Calculated properties

Nb4HgAlC2 (space group Amm2)
functional: PET-OMat-S (machine-learned potential)
cell volume: 247.3 Å³
number of atoms in the cell: 16

trizinc diphosphate (space group P21/c, no. 14)
functional: r²SCAN
cell volume: 287.8 Å³
number of formula units Z: 2
volume per atom: 11.07 Å³

technetium aluminum germanide Tc2AlGe3 (space group Amm2, no. 38)
functional: r²SCAN
cell volume V: 172.8 Å³
number of atoms in the cell: 12
volume per atom: 14.40 Å³

palladium platinum germanide PdPtGe2 (space group Pmn21, no. 31)
functional: PBE
cell volume V (8 atoms): 134.1 Å³

Ba10SrLa intermetallic (space group I4/mmm, no. 139)
functional: HSE06
conventional cell volume (24 atoms): 1507 Å³

LaCO3F (space group P-62m, no. 189)
functional: SevenNet-l3i5 (machine-learned potential)
unit cell volume: 228.8 Å³
number of formula units Z: 3

Na5AsO4Te (space group P4/nmm, no. 129)
functional: PBEsol
unit cell volume: 441.2 Å³
number of atoms in the cell: 22
volume per atom: 20.05 Å³

CaMgTi2O6 (space group R3)
functional: r²SCAN+U
cell volume V (hexagonal axes): 333.0 Å³
number of atoms in the cell: 30

yttrium manganese copper germanide YMn4Cu2Ge2 (space group I4/mmm, no. 139)
functional: r²SCAN+rVV10
conventional cell volume (Z = 2): 283.9 Å³

mercury titanium carbide HgTi2C (space group R-3m, no. 166)
functional: PBEsol
volume of the conventional unit cell (hexagonal axes): 172.6 Å³
number of atoms in the cell: 12

Na3Os5Pb2 intermetallic (space group P-3m1, no. 164)
functional: r²SCAN
unit cell volume: 228.5 Å³
number of formula units Z: 1
volume per atom: 22.85 Å³

HgZnTe2 (space group P-4m2)
functional: PBEsol+U
conventional cell volume (4 atoms): 123.7 Å³

CrVCN (space group Cm)
functional: MACE-MPA-0 (machine-learned potential)
remark: not the ground state
conventional cell volume (8 atoms): 68.73 Å³

Ti6CN2 (space group P-31m, no. 162)
functional: PBEsol
cell volume: 110.9 Å³
number of atoms in the cell: 9
volume per atom: 12.33 Å³

yttrium niobium rhenium nitride Y2NbReN6 (space group R3, no. 146)
functional: r²SCAN
volume of the unit cell (hexagonal axes, Z = 3): 373.2 Å³

yttrium scandium vanadium oxide YScV2O8 (space group I-4, no. 82)
functional: r²SCAN
unit-cell volume: 267.7 Å³
number of formula units Z: 2

In2Al2As3P (space group Amm2, no. 38)
functional: r²SCAN
unit cell volume: 397.3 Å³
number of atoms in the cell: 16
volume per atom: 24.83 Å³

Ga2AlAsSb2 (space group P3m1, no. 156)
functional: PET-MAD-S 1.6 (machine-learned potential)
unit cell volume: 162.4 Å³
number of formula units Z: 1

Heusler TaRu2Al
functional: PBEsol
volume of the unit cell (Z = 4): 229.6 Å³

PdNi3 intermetallic (space group R-3m, no. 166)
functional: r²SCAN
conventional cell volume (hexagonal axes): 142.1 Å³
number of atoms in the cell: 12

GeSi6C7 (space group Imm2, no. 44)
functional: HSE06
unit cell volume: 293.4 Å³
number of atoms in the cell: 28

magnesium tin fluoride MgSn2F6 (space group C2, no. 5)
functional: r²SCAN+rVV10
unit cell volume: 269.6 Å³
number of formula units Z: 2

beryllium mercury telluride BeHg3Te4 (space group P-4m2, no. 115)
functional: PET-MAD-S 1.6 (machine-learned potential)
unit cell volume: 255.4 Å³
number of formula units Z: 1
volume per atom: 31.93 Å³

chromium monosilicide (space group P213, no. 198)
functional: PBEsol
volume of the unit cell (8 atoms): 94.04 Å³
volume per atom: 11.76 Å³

Y2Rh4GaB3C2 (space group Amm2, no. 38)
functional: r²SCAN
volume of the unit cell: 321.1 Å³
number of atoms in the cell: 24
volume per atom: 13.38 Å³

rubidium zirconium telluride Rb2ZrTe3 (space group P21/c, no. 14)
functional: r²SCAN
cell volume: 955.0 Å³
number of atoms in the cell: 24

molybdenum (space group Im-3m, no. 229)
functional: SevenNet-0 (machine-learned potential)
unit cell volume (2 atoms): 31.78 Å³

beryllium gallium telluride Be5Ga2Te8 (space group I-4m2, no. 119)
functional: r²SCAN
cell volume V (Z = 2): 765.6 Å³

In4AsPSb2 (space group Pm)
functional: PET-OMAD-S (machine-learned potential)
volume of the unit cell: 243.3 Å³
number of atoms in the cell: 8
volume per atom: 30.41 Å³

Sr3MgIn2 intermetallic (space group P2/m, no. 10)
functional: r²SCAN
cell volume V: 205.8 Å³
number of atoms in the cell: 6
volume per atom: 34.30 Å³

chalcopyrite silver thioaluminate
functional: PBEsol+D3
unit cell volume: 326.4 Å³
number of formula units Z: 4
volume per atom: 20.40 Å³

In3GaAl2N6 (space group P3m1)
functional: MACE-MPA-0 (machine-learned potential)
cell volume V: 161.2 Å³
number of atoms in the cell: 12